Formula; Symmetry; Functional; Result
MgNb2S4; Pnnm; r²SCAN; "magnesium phonon band centre 241 1/cm; niobium phonon band centre 221 1/cm; sulfur phonon band centre 299 1/cm"
BaMgS2; Pmmn, No. 59; r²SCAN+rVV10; "barium phonon band centre 84 1/cm; magnesium phonon band centre 255 1/cm; sulfur phonon band centre 209 1/cm"
EuCO3; Pnma, No. 62; r²SCAN; "europium phonon band centre 98 1/cm; carbon phonon band centre 997 1/cm; oxygen phonon band centre 484 1/cm"
MnCr(PO4)2; P21/m, No. 11; r²SCAN+U; "manganese phonon band centre 270 1/cm; chromium phonon band centre 302 1/cm; phosphorus phonon band centre 634 1/cm; oxygen phonon band centre 529 1/cm"
BiMnIrO6; P42nm, No. 102; r²SCAN+U; "mean phonon frequency 330 1/cm; Debye temperature θD from the average phonon frequency 634 K; width of the widest forbidden frequency range between phonon bands 9 1/cm; vibrational energy at 0 K 61.4 meV atom⁻¹; constant-volume specific heat capacity at 298 K 0.321 J g⁻¹ K⁻¹"
BiSbTe; Pnma, No. 62; r²SCAN+rVV10; "mean phonon frequency 87 1/cm; Debye temperature θD from the average phonon frequency 167 K; width of the widest forbidden frequency range between phonon bands 7 1/cm; vibrational energy at 0 K 16.2 meV atom⁻¹; constant-volume specific heat capacity at 298 K 0.160 J g⁻¹ K⁻¹"
TaV2O6; Amm2, No. 38; r²SCAN+U; "tantalum phonon band centre 156 1/cm; vanadium phonon band centre 299 1/cm; oxygen phonon band centre 447 1/cm"
Y3Ag2Al7; R-3m, No. 166; r²SCAN; "yttrium phonon band centre 138 1/cm; silver phonon band centre 107 1/cm; aluminum phonon band centre 251 1/cm"
(H3O)CdCl3; Pnma, No. 62; r²SCAN+rVV10; "cadmium phonon band centre 94 1/cm; oxygen phonon band centre 447 1/cm; hydrogen phonon band centre 1561 1/cm; chlorine phonon band centre 154 1/cm"
BaYAgTe2Se; Cmcm, No. 63; r²SCAN+rVV10; "silver phonon band centre 85 1/cm; barium phonon band centre 80 1/cm; yttrium phonon band centre 124 1/cm; tellurium phonon band centre 100 1/cm; selenium phonon band centre 135 1/cm"
CaY3Mn4O12; Pm, No. 6; r²SCAN+U; "mean phonon frequency 330 1/cm; Debye temperature θD from the average phonon frequency 634 K; width of the widest forbidden frequency range between phonon bands 0 1/cm; vibrational energy at 0 K 61.5 meV atom⁻¹; constant-volume specific heat capacity at 298 K 0.554 J g⁻¹ K⁻¹"
SrZrSe3; Pnma, No. 62; r²SCAN+rVV10; "strontium phonon band centre 99 1/cm; zirconium phonon band centre 149 1/cm; selenium phonon band centre 139 1/cm"